{"compound": "TlSr2FeO5", "space_group": "Cmc21", "method": "r²SCAN", "mean field temperature [K]": 507, "Curie Weiss temperature [K]": -510, "magnon bandwidth [meV]": 56, "fastest magnon speed [km/s]": 29}
{"compound": "barium monoferrite (BaFe2S4)", "method": "r²SCAN", "mean field temperature [K]": 2170, "Curie Weiss temperature [K]": -2500, "magnon bandwidth [meV]": 262, "fastest magnon speed [km/s]": 110, "slowest magnon speed [km/s]": 26}
{"compound": "CsMnSe2", "space_group": "C2/c", "method": "r²SCAN", "remark": "With all its spins parallel, the crystal lies 87 meV per spin above this order in r2SCAN+rVV10, which is far less than in the model. So its spins don't follow the model, and none of these values can be relied on", "mean field temperature [K]": 759, "Curie Weiss temperature [K]": -881, "magnon bandwidth [meV]": 96, "fastest magnon speed [km/s]": 45}